DFT results

* beta′-NbRu: r²SCAN formation enthalpy -0.23 eV atom⁻¹
* Cu3Ga2(SeO3)6 (P21/c): r2SCAN+U formation enthalpy -1.11 eV atom⁻¹
* C15H13N3O2 (P-1): r2SCAN+rVV10 formation enthalpy -0.13 eV atom⁻¹
* La4Zn4As3P (Imm2): r²SCAN formation enthalpy -0.98 eV atom⁻¹
* zirconium vanadium fluoride ZrV2F8 (C2/m): r2SCAN+U formation enthalpy -3.42 eV atom⁻¹
* iron hafnium chloride FeHfCl6 (C2/c): r2SCAN+U+rVV10 formation enthalpy -1.77 eV atom⁻¹
* (NO)(AsF6) (P1): r2SCAN+rVV10 formation enthalpy -1.81 eV atom⁻¹
* lanthanum scandate (LaScO3) (P-6m2): r²SCAN formation enthalpy -3.44 eV atom⁻¹